First-principles data

Fe2Ni8Si (space group #12); r2SCAN; plasma frequency 4.81 eV; rms Fermi velocity 3.81 ×10⁵ m/s; resistivity times mean free path 10.5 ×10⁻¹⁶ Ω m²; lowest plasma frequency 4.49 eV; highest plasma frequency 5.26 eV; resistivity times mean free path along best axis 8.04 ×10⁻¹⁶ Ω m²
CoPt2Zn (space group #47); r2SCAN; plasma frequency 6.30 eV; rms Fermi velocity 7.67 ×10⁵ m/s; resistivity times mean free path 10.5 ×10⁻¹⁶ Ω m²; lowest plasma frequency 5.44 eV; highest plasma frequency 6.70 eV; resistivity times mean free path along best axis 8.61 ×10⁻¹⁶ Ω m²
Pt5Ag4 (space group #139); r2SCAN; plasma frequency 4.98 eV; rms Fermi velocity 6.00 ×10⁵ m/s; resistivity times mean free path 12.5 ×10⁻¹⁶ Ω m²; lowest plasma frequency 4.65 eV; highest plasma frequency 5.59 eV; resistivity times mean free path along best axis 10.6 ×10⁻¹⁶ Ω m²
Ba3Ga4Al2 (space group C2/m); r2SCAN; plasma frequency 2.70 eV; rms Fermi velocity 4.10 ×10⁵ m/s; resistivity times mean free path 30.4 ×10⁻¹⁶ Ω m²; lowest plasma frequency 1.64 eV; highest plasma frequency 3.57 eV; resistivity times mean free path along best axis 17.7 ×10⁻¹⁶ Ω m²
LaPd6P4 (space group P-6m2); r2SCAN; plasma frequency 3.15 eV; rms Fermi velocity 3.94 ×10⁵ m/s; resistivity times mean free path 20.8 ×10⁻¹⁶ Ω m²; lowest plasma frequency 2.74 eV; highest plasma frequency 3.84 eV; resistivity times mean free path along best axis 14.7 ×10⁻¹⁶ Ω m²
Zr3Co7Cu2 (space group R-3m); r2SCAN; plasma frequency 2.91 eV; rms Fermi velocity 2.76 ×10⁵ m/s; resistivity times mean free path 17.1 ×10⁻¹⁶ Ω m²; lowest plasma frequency 2.40 eV; highest plasma frequency 3.13 eV; resistivity times mean free path along best axis 15.1 ×10⁻¹⁶ Ω m²
MgNi2As2 (space group #12); r2SCAN; plasma frequency 4.63 eV; rms Fermi velocity 5.41 ×10⁵ m/s; resistivity times mean free path 13.0 ×10⁻¹⁶ Ω m²; lowest plasma frequency 3.97 eV; highest plasma frequency 5.30 eV; resistivity times mean free path along best axis 10.5 ×10⁻¹⁶ Ω m²
Y2Cr2C3 (space group #12); r2SCAN; plasma frequency 2.19 eV; rms Fermi velocity 2.65 ×10⁵ m/s; lowest plasma frequency 1.50 eV; highest plasma frequency 3.01 eV
Sr2Co2As2N (space group C2/m); r2SCAN; plasma frequency 1.91 eV; rms Fermi velocity 2.58 ×10⁵ m/s; resistivity times mean free path 37.3 ×10⁻¹⁶ Ω m²; lowest plasma frequency 1.39 eV; highest plasma frequency 2.29 eV; resistivity times mean free path along best axis 27.1 ×10⁻¹⁶ Ω m²
Nb3NiC (space group Cmcm); r2SCAN; plasma frequency 3.18 eV; rms Fermi velocity 2.84 ×10⁵ m/s; resistivity times mean free path 15.3 ×10⁻¹⁶ Ω m²; lowest plasma frequency 2.50 eV; highest plasma frequency 3.97 eV; resistivity times mean free path along best axis 9.99 ×10⁻¹⁶ Ω m²
La2Pt4SbAs3 (space group #115); r2SCAN; plasma frequency 3.75 eV; rms Fermi velocity 6.30 ×10⁵ m/s; resistivity times mean free path 23.2 ×10⁻¹⁶ Ω m²; lowest plasma frequency 2.73 eV; highest plasma frequency 4.17 eV; resistivity times mean free path along best axis 18.5 ×10⁻¹⁶ Ω m²
La3Mg2Ag3In (space group Amm2); r2SCAN; plasma frequency 2.95 eV; rms Fermi velocity 3.06 ×10⁵ m/s; resistivity times mean free path 18.5 ×10⁻¹⁶ Ω m²; lowest plasma frequency 2.35 eV; highest plasma frequency 3.87 eV; resistivity times mean free path along best axis 11.4 ×10⁻¹⁶ Ω m²
gamma-brass Pt2Zn11; r2SCAN; plasma frequency 4.69 eV; rms Fermi velocity 11.6 ×10⁵ m/s; resistivity times mean free path 26.9 ×10⁻¹⁶ Ω m²
Co2PtSe4 (space group #227); r2SCAN; plasma frequency 2.86 eV; rms Fermi velocity 3.70 ×10⁵ m/s; resistivity times mean free path 24.4 ×10⁻¹⁶ Ω m²
Pa6C5H (space group #12); r2SCAN; plasma frequency 4.28 eV; rms Fermi velocity 4.25 ×10⁵ m/s; resistivity times mean free path 12.1 ×10⁻¹⁶ Ω m²; lowest plasma frequency 4.12 eV; highest plasma frequency 4.37 eV; resistivity times mean free path along best axis 11.6 ×10⁻¹⁶ Ω m²
Ni2ZrIn (space group #51); r2SCAN; plasma frequency 3.65 eV; rms Fermi velocity 4.14 ×10⁵ m/s; resistivity times mean free path 16.3 ×10⁻¹⁶ Ω m²; lowest plasma frequency 2.45 eV; highest plasma frequency 4.81 eV; resistivity times mean free path along best axis 9.26 ×10⁻¹⁶ Ω m²
LaRhAsO (space group #129); r2SCAN; plasma frequency 3.23 eV; rms Fermi velocity 4.49 ×10⁵ m/s; resistivity times mean free path 22.4 ×10⁻¹⁶ Ω m²; lowest plasma frequency 0.29 eV; highest plasma frequency 3.95 eV; resistivity times mean free path along best axis 15.0 ×10⁻¹⁶ Ω m²
Ta3Ru4Zn (space group #47); r2SCAN; plasma frequency 3.36 eV; rms Fermi velocity 4.25 ×10⁵ m/s; resistivity times mean free path 20.0 ×10⁻¹⁶ Ω m²; lowest plasma frequency 2.21 eV; highest plasma frequency 4.19 eV; resistivity times mean free path along best axis 12.6 ×10⁻¹⁶ Ω m²
Ir2In2B (space group #71); r2SCAN; plasma frequency 5.56 eV; rms Fermi velocity 8.19 ×10⁵ m/s; resistivity times mean free path 13.7 ×10⁻¹⁶ Ω m²; lowest plasma frequency 4.01 eV; highest plasma frequency 7.16 eV; resistivity times mean free path along best axis 8.53 ×10⁻¹⁶ Ω m²
HfPdGa2 (space group #63); r2SCAN; plasma frequency 4.17 eV; rms Fermi velocity 4.93 ×10⁵ m/s; resistivity times mean free path 16.9 ×10⁻¹⁶ Ω m²; lowest plasma frequency 3.44 eV; highest plasma frequency 4.68 eV; resistivity times mean free path along best axis 13.0 ×10⁻¹⁶ Ω m²
Ca3MgAl (space group #221); r2SCAN; plasma frequency 3.34 eV; rms Fermi velocity 4.62 ×10⁵ m/s; resistivity times mean free path 21.8 ×10⁻¹⁶ Ω m²
Ti2Mn3Si (space group #194); r2SCAN; plasma frequency 2.42 eV; rms Fermi velocity 2.26 ×10⁵ m/s; resistivity times mean free path 20.1 ×10⁻¹⁶ Ω m²; lowest plasma frequency 2.30 eV; highest plasma frequency 2.65 eV; resistivity times mean free path along best axis 17.6 ×10⁻¹⁶ Ω m²
Ti5Nb2 (space group C2/c); r2SCAN; plasma frequency 2.72 eV; rms Fermi velocity 2.29 ×10⁵ m/s; resistivity times mean free path 16.8 ×10⁻¹⁶ Ω m²; lowest plasma frequency 2.61 eV; highest plasma frequency 2.80 eV; resistivity times mean free path along best axis 15.7 ×10⁻¹⁶ Ω m²
La2YAl (space group #99); r2SCAN; plasma frequency 2.95 eV; rms Fermi velocity 3.85 ×10⁵ m/s; resistivity times mean free path 24.7 ×10⁻¹⁶ Ω m²; lowest plasma frequency 1.35 eV; highest plasma frequency 3.49 eV; resistivity times mean free path along best axis 18.3 ×10⁻¹⁶ Ω m²
LaZn3 (space group #63); r2SCAN; plasma frequency 3.52 eV; rms Fermi velocity 3.33 ×10⁵ m/s; resistivity times mean free path 14.8 ×10⁻¹⁶ Ω m²; lowest plasma frequency 3.18 eV; highest plasma frequency 3.93 eV; resistivity times mean free path along best axis 13.4 ×10⁻¹⁶ Ω m²
Eu2O2(CN2) (space group #164); r2SCAN; plasma frequency 0.33 eV; rms Fermi velocity 0.61 ×10⁵ m/s; resistivity times mean free path 331 ×10⁻¹⁶ Ω m²; lowest plasma frequency 0.20 eV; highest plasma frequency 0.38 eV; resistivity times mean free path along best axis 258 ×10⁻¹⁶ Ω m²
ErRh2Si2 (space group I4/mmm); r2SCAN; plasma frequency 4.42 eV; rms Fermi velocity 5.33 ×10⁵ m/s; resistivity times mean free path 15.2 ×10⁻¹⁶ Ω m²; lowest plasma frequency 3.84 eV; highest plasma frequency 5.39 eV; resistivity times mean free path along best axis 10.8 ×10⁻¹⁶ Ω m²
Ho6CoBi2 (space group P-62m); r2SCAN+rVV10; plasma frequency 1.85 eV; rms Fermi velocity 2.51 ×10⁵ m/s; resistivity times mean free path 40.7 ×10⁻¹⁶ Ω m²; lowest plasma frequency 1.39 eV; highest plasma frequency 2.54 eV; resistivity times mean free path along best axis 23.8 ×10⁻¹⁶ Ω m²
Zr5Pb3O (space group #193); r2SCAN; plasma frequency 2.74 eV; rms Fermi velocity 3.01 ×10⁵ m/s; resistivity times mean free path 23.2 ×10⁻¹⁶ Ω m²; lowest plasma frequency 1.87 eV; highest plasma frequency 3.94 eV; resistivity times mean free path along best axis 13.4 ×10⁻¹⁶ Ω m²
Y2Ag3MgSe6 (space group #12); r2SCAN; plasma frequency 2.09 eV; rms Fermi velocity 3.47 ×10⁵ m/s; resistivity times mean free path 42.1 ×10⁻¹⁶ Ω m²; lowest plasma frequency 0.86 eV; highest plasma frequency 2.84 eV; resistivity times mean free path along best axis 25.6 ×10⁻¹⁶ Ω m²
Ti2TaRh5 (space group #55); r2SCAN; plasma frequency 2.61 eV; rms Fermi velocity 3.53 ×10⁵ m/s; resistivity times mean free path 27.3 ×10⁻¹⁶ Ω m²; lowest plasma frequency 2.24 eV; highest plasma frequency 2.92 eV; resistivity times mean free path along best axis 21.5 ×10⁻¹⁶ Ω m²
PtPSe4 (space group #12); r2SCAN+rVV10; plasma frequency 2.46 eV; rms Fermi velocity 3.45 ×10⁵ m/s; resistivity times mean free path 29.6 ×10⁻¹⁶ Ω m²; lowest plasma frequency 1.54 eV; highest plasma frequency 3.29 eV; resistivity times mean free path along best axis 18.0 ×10⁻¹⁶ Ω m²